Computed values

r²SCAN gives hexagonal TaC (P6_3mc) (with the lattice vectors of TaN) a density of states within about 0.2 eV of the Fermi level of 0.691 states/eV per atom.
TM predicts that tetragonal Mg2Rh2P (P4/mbm) has a density of states within about 0.2 eV of the Fermi level of 0.449 states/eV per atom.
vdW-DF2 predicts that CrPt7 (Fm-3m) has a density of states within about 0.2 eV of the Fermi level of 1.535 states/eV per atom and a largest spin moment on one atom of 3.141 μB.
OFR2 predicts that monoclinic Ag2HgPbS2Te2 (C2) (uniaxial strain ε = +2% along [010]) has a density of states within about 0.2 eV of the Fermi level of 0.223 states/eV per atom.
DFT-LDA predicts that the (11-20) surface of Mo2AlC (R3m) (9.0 Å film) has a density of states within about 0.2 eV of the Fermi level of 0.773 states/eV per atom.
rev-vdW-DF2+SOC gives TiMnIr6 (P-6m2) a density of states within about 0.2 eV of the Fermi level of 0.792 states/eV per atom, a largest spin moment on one atom of 1.821 μB and a largest orbital moment on one atom, in size of 0.099 μB.
r²SCAN gives trigonal PtNiSi (P3m1) (uniaxial strain ε = +3.6% along [1-100]) a density of states within about 0.2 eV of the Fermi level of 0.388 states/eV per atom, a Drude plasma energy (mean over directions) of 5.363 eV, a resistivity times mean free path, ρλ (mean over directions) of 11.31 10⁻¹⁶ Ω m², an energy relative to the unstrained cell of 9.473 meV/atom and a uniaxial stress, positive in tension of 6.090 GPa.
r²SCAN gives cubic ZrRuRhGa (F-43m) (under +2.25% shear between [110] and [001]) a density of states within about 0.2 eV of the Fermi level of 0.086 states/eV per atom, an energy relative to the unstrained cell of 2.396 meV/atom and a shear stress of 2.192 GPa.
MS-B86bl gives tetragonal SrFeCoSi2 (I-4m2) (under biaxial strain of +0.75% in the (001) plane) a density of states within about 0.2 eV of the Fermi level of 0.556 states/eV per atom, an energy relative to the unstrained cell of 1.247 meV/atom and a mean in-plane stress, positive in tension of 1.703 GPa.
GGA-PBEsol gives hexagonal RbZrBr3 (P6_3/mmc) (with the lattice vectors of RbTiBr3) a density of states within about 0.2 eV of the Fermi level of 0.563 states/eV per atom.
TPSS gives cubic SrBaHfVO6 (F-43m) a density of states within about 0.2 eV of the Fermi level of 0.338 states/eV per atom, a spin polarisation near the Fermi level of 99.97 % and a largest spin moment on one atom of 0.928 μB.
r²SCAN gives MgZrPdGa (F-43m) a density of states within about 0.2 eV of the Fermi level of 0.383 states/eV per atom, a mean Fermi velocity of 5.930 10⁵ m/s, a Drude plasma energy (mean over directions) of 4.889 eV and a resistivity times mean free path, ρλ (mean over directions) of 13.92 10⁻¹⁶ Ω m².